DFT results

When Hf<sub>2</sub>CN (P4/nmm, tetragonal) is calculated with GGA-PBEsol, the cell volume V is 94.72 Å³ and the number of atoms in the cell is 8. When ZrSiGe<sub>2</sub> (P-4m2, tetragonal) is calculated with revPBE, the cell volume V is 104.0 Å³ and the number of formula units Z is 1.